Computed values

Y3Ga4Al2 [C2/m] by r²SCAN → energy above the convex hull 18 meV atom⁻¹, cohesive energy E_c 4.12 eV atom⁻¹, DOS at E_F 0.36 per eV per atom, bare electronic specific heat coefficient γ 7.74 mJ/(mol K²), mass per unit volume 5.21 g/cm^3
Ti2In5 [P4/mbm] by r²SCAN → energy above the convex hull 0.0 meV atom⁻¹, cohesive energy E_c 3.30 eV atom⁻¹, DOS at E_F 0.37 per eV per atom, bare electronic specific heat coefficient γ 6.09 mJ/(mol K²), mass per unit volume 7.37 g/cm^3
BaCuTe2 [I-4m2] by r²SCAN+rVV10 → energy above the convex hull 85 meV atom⁻¹, cohesive energy E_c 3.85 eV atom⁻¹, DOS at E_F 0.59 per eV per atom, bare electronic specific heat coefficient γ 5.52 mJ/(mol K²), mass per unit volume 6.34 g/cm^3, energy of formation including the spin-orbit interaction -1.010 eV atom⁻¹
Sc8Ge3AsTe4 [R-3m] by r²SCAN → energy above the convex hull 11 meV atom⁻¹, cohesive energy E_c 4.77 eV atom⁻¹, DOS at E_F 0.20 per eV per atom, bare electronic specific heat coefficient γ 7.7 mJ/(mol K²), mass per unit volume 5.19 g/cm^3, energy of formation including the spin-orbit interaction -1.275 eV atom⁻¹